{"formula": "Sc4Mg3Co", "sg": "P4/mmm, No. 123", "xc": "r²SCAN", "density of states at the Fermi level [per eV per atom]": 0.57}
{"formula": "ScNi4Ge2", "sg": "P4_2/mnm, No. 136", "xc": "r²SCAN", "density of states at the Fermi level [per eV per atom]": 0.89}
{"formula": "Y4NCl6", "sg": "Pbam", "xc": "r2SCAN+rVV10", "density of states at the Fermi level [per eV per atom]": 0.25}
{"formula": "ZnInGaSn", "sg": "F-43m, No. 216", "xc": "r²SCAN", "density of states at the Fermi level [per eV per atom]": 0.42}